Simulation summary

Crystal & Space group & System & Functional & Remark & Result \\
\hline
BiNi$_{6}$Sc$_{12}$ & No. 204 & - & r2SCAN & - & spectral width of the hyperbolic region 0.00 eV; CIELAB chroma 4; L* 78; redness (a*) -2; b* (yellowness/blueness) 4; minimum principal-axis plasma energy ħω_p,min 1.73 eV \\
Ni$_{3}$Ru$_{7}$ & No. 12 & - & SevenNet-l3i5 (machine-learned potential) & - & ΔH$_{f}$ 0.1 eV/atom \\
Cs3Rb2PuF9 & P-3m1 & - & r2SCAN shifted to the HSE06 gap & - & refractive index at 589 nm (E ⊥ c) 1.43; refractive index n in the crystallographic c direction at λ = 589 nm 1.45 \\
CuCsO$_{2}$ & No. 63 & - & r2SCAN & - & elastic constant C$_{11}$ 31.9 GPa; elastic constant C$_{12}$ 28.1 GPa; elastic constant C$_{13}$ 14.0 GPa; elastic constant C$_{22}$ 53.4 GPa; elastic constant C$_{23}$ 18.2 GPa; elastic constant C$_{33}$ 158 GPa \\
ordered Ga$_{0.5}$Al$_{0.5}$F$_{3}$ & No. 148 & holes & HSE06 + SOC & The holes are so heavy that they may hop rather than move in bands, which the calculation assumes & S (900 K, doping 1e+18 cm⁻³) 927 μV K⁻¹; S (900 K, doping 1e+19 cm⁻³) 728 μV K⁻¹; S (900 K, doping 1e+20 cm⁻³) 530 μV K⁻¹; S (900 K, doping 1e+21 cm⁻³) 331 μV K⁻¹ \\
CH$_{7}$N$_{7}$O$_{4}$ & No. 7 & -3% biaxial strain in the (001) plane & LDA & doubtful & electron effective mass 6.07 mₑ \\
LuMoO4 & C2/c & - & HSE06, on the structure from r2SCAN+U, of the electrons alone, at long wavelengths & - & linear birefringence 0.172; refr. index 2.187 \\
AlSc$_{6}$N$_{7}$ & No. 71 & -0.8% biaxial strain in the (001) plane & HSE06 & - & lowest optical-branch frequency at the BZ center (negative for an imaginary mode) 79.95 1/cm \\